Calculated properties

At the r2SCAN+rVV10 level, RuInF6 in C2/m, No. 12 shows a mean Bader basin volume (In) of 11.4 Å³, a mean Bader basin volume (Ru) of 12.3 Å³ and a mean Bader basin volume (F) of 13.5 Å³.